First-principles data

Q: What does HSE06 with spin–orbit coupling give for the interface of Ga₀.₅Al₀.₅N with In₀.₂₅Al₀.₆₈₇₅Ga₀.₀₆₂₅N (substrate: GaN(0001))?
A: The theoretical band gap Eg of Ga0.5Al0.5N is 4.121 eV and the theoretical band gap Eg of In₀.₂₅Al₀.₆₈₇₅Ga₀.₀₆₂₅N is 3.495 eV.